SevenNet-l3i5 (machine-learned potential) gives RbLaHfZrO<sub>6</sub> [Cm] a unit cell volume of 292.1 Å³ and a number of atoms in the cell of 20. r2SCAN gives LiV(PO<sub>4</sub>)F [P-1] a unit cell volume of 173.9 Å³ and a number of formula units Z of 2. PET-OMat-S (machine-learned potential) predicts that Ta<sub>2</sub>GaGe [P6<sub>3</sub>/mmc] has a unit cell volume (8 atoms) of 146.7 Å³. BEEF-vdW predicts that Ba<sub>2</sub>B<sub>10</sub>O<sub>17</sub> [P-1] has a unit cell volume (58 atoms) of 653.7 Å³. r2SCAN predicts that Pb4SnS4Se [Cm] has a unit cell volume (20 atoms) of 537.6 Å³. MACE-MPA-0 (machine-learned potential) gives DyAuSn [P6<sub>3</sub>mc] a unit cell volume (6 atoms) of 143.3 Å³ and a volume per atom of 23.88 Å³. PET-MAD-S 1.6 (machine-learned potential) gives Pd<sub>4</sub>Al<sub>3</sub>Sn [R3] a unit cell volume (hexagonal axes, Z = 3) of 369.7 Å³ and a volume per atom of 15.41 Å³. PET-MAD-S 1.6 (machine-learned potential) predicts that Na4ZnAs2 [R-3m] has a unit cell volume (hexagonal axes) of 554.2 Å³ and a number of atoms in the cell of 21. PBE+U predicts that NaCrSi2O6 [C2/c] has a unit cell volume of 436.0 Å³, a number of formula units Z of 4 and a volume per atom of 10.90 Å³. PW91 predicts that Ir<sub>2</sub>AlSi<sub>2</sub> [P-3m1] has a unit cell volume (5 atoms) of 75.67 Å³ and a volume per atom of 15.13 Å³. PET-MAD-S 1.6 (machine-learned potential) gives ordered AlAs<sub>0.5</sub>Sb<sub>0.5</sub> [P3m1] a unit cell volume (4 atoms) of 104.8 Å³ and a volume per atom of 26.19 Å³. PBE predicts that CdSn<sub>3</sub>O<sub>4</sub> [Cm] has a unit cell volume of 291.8 Å³, a number of formula units Z of 2 and a volume per atom of 18.24 Å³. PBE predicts that MgNi<sub>2</sub>Cl<sub>6</sub> [Fdd2] has a unit cell volume (72 atoms) of 1547 Å³. PBE+U predicts that SrAgCrF<sub>7</sub> [C2] has a unit cell volume (40 atoms) of 596.8 Å³. r2SCAN+rVV10 predicts that In<sub>2</sub>Te [P-3m1] has a unit cell volume of 181.1 Å³ and a number of atoms in the cell of 6. r2SCAN gives Ta<sub>2</sub>B<sub>2</sub>Bi [Pmmn] a unit cell volume of 155.1 Å³, a number of atoms in the cell of 10 and a volume per atom of 15.51 Å³. SCAN predicts that SnSi<sub>3</sub>CGe<sub>3</sub> [Pmm2] has a unit cell volume of 157.9 Å³, a number of formula units Z of 1 and a volume per atom of 19.74 Å³. PET-OMat-S (machine-learned potential) predicts that ordered Mg<sub>0.25</sub>Cd<sub>0.25</sub>Zn<sub>0.5</sub>Se [Cm] has a unit cell volume (16 atoms) of 415.5 Å³. PBEsol gives KNbS<sub>3</sub> [Amm2] a unit cell volume of 230.2 Å³ and a number of formula units Z of 2. PET-MAD-S 1.6 (machine-learned potential) gives wurtzite CdTe [P6<sub>3</sub>mc] a unit cell volume of 140.9 Å³ and a number of formula units Z of 2. PBEsol predicts that MgHgGe<sub>2</sub>As<sub>4</sub> [I-4] has a unit cell volume of 397.2 Å³ and a number of formula units Z of 2. CHGNet 0.3.0 (machine-learned potential) gives Nb<sub>5</sub>O<sub>12</sub> [C2] (remark: doubtful: it relaxed to a cell whose proportions differ from the given one's by over 8%) a unit cell volume of 568.8 Å³ and a number of formula units Z of 2. r2SCAN predicts that BaNi<sub>3</sub>Se<sub>4</sub> [P2] has a unit cell volume of 194.8 Å³, a number of formula units Z of 1 and a volume per atom of 24.35 Å³. r2SCAN+rVV10 gives La<sub>2</sub>Te<sub>2</sub>S [Cmc2<sub>1</sub>] a unit cell volume (20 atoms) of 665.0 Å³.